First-principles data

[DFT-LDA] Pb2MgSSe2 (Imm2): volume of the unit cell (12 atoms) = 288.5 Å³
[r2SCAN meta-GGA] CeV3O9 (P21/m): volume of the unit cell (26 atoms) = 289.4 Å³
[HSE06 hybrid DFT] β-PtO2 (Pnnm): volume of the unit cell = 63.61 Å³, number of atoms in the cell = 6, volume per atom = 10.60 Å³
[r²SCAN+rVV10] BaNbS3 (P63/mmc): volume of the unit cell (10 atoms) = 232.5 Å³, volume per atom = 23.25 Å³
[PET-MAD-S 1.6 (machine-learned potential)] LaLu3Se4F4 (Imm2): volume of the unit cell = 530.9 Å³, number of atoms in the cell = 24, volume per atom = 22.12 Å³
[DFT (PBEsol)] β-MgPd3: volume of the unit cell = 59.68 Å³, number of atoms in the cell = 4
[vdW-DF2] SrMoF6 (C2): volume of the unit cell = 281.2 Å³, number of atoms in the cell = 16
[r2SCAN meta-GGA] AlPuF6 (Fm-3m): volume of the unit cell = 551.0 Å³, number of formula units Z = 4
[r2SCAN meta-GGA] Ag2Cd (Cmcm): volume of the unit cell (Z = 4) = 217.8 Å³, volume per atom = 18.15 Å³
[r2SCAN meta-GGA] NiIrP (F-43m): volume of the unit cell = 157.0 Å³, number of formula units Z = 4
[r²SCAN+D4] GeSe (Cmc21): volume of the unit cell = 185.8 Å³, number of formula units Z = 4, volume per atom = 23.22 Å³
[HSE06+D3(BJ)] C2H6N10O2 (P-1): volume of the unit cell (20 atoms) = 183.0 Å³
[DFT (PBE)] antifluorite Ir2P: volume of the unit cell (Z = 4) = 174.6 Å³
[HISS] YSn2N3 (P-3m1): volume of the unit cell (6 atoms) = 84.38 Å³
[r2SCAN meta-GGA] AgTePSe (R3m): volume of the unit cell (hexagonal axes, 12 atoms) = 331.4 Å³
[SCAN] ScTiCu4In2 (P4/mmm): volume of the unit cell = 121.5 Å³, number of atoms in the cell = 8
[HSEsol] Pb2OFI (Cmme): volume of the unit cell = 460.6 Å³, number of atoms in the cell = 20
[HSE06 hybrid DFT] Ca4Ag4Bi3Sb (I4mm): volume of the unit cell (Z = 2) = 642.8 Å³
[r²SCAN+D4] GeSbI (R-3m): volume of the unit cell (hexagonal axes) = 614.3 Å³, number of formula units Z = 6
[MACE-MPA-0 (machine-learned potential)] K2TaNbO6 (P4/mmm): volume of the unit cell = 132.2 Å³, number of formula units Z = 1
[MACE-MPA-0 (machine-learned potential)] Ti4CoNi3Si4 (Pm): volume of the unit cell = 158.7 Å³, number of formula units Z = 1, volume per atom = 13.22 Å³
[PET-OMat-S (machine-learned potential)] MgCa2Pt2 (Immm): volume of the unit cell (10 atoms) = 224.3 Å³
[r2SCAN meta-GGA] ordered Sr0.8Ca0.2O (R-3m): volume of the unit cell (hexagonal axes, 30 atoms) = 494.1 Å³, volume per atom = 16.47 Å³
[r2SCAN meta-GGA] K4Ni(N3)6·2H2O (P-1): volume of the unit cell = 780.7 Å³, number of formula units Z = 2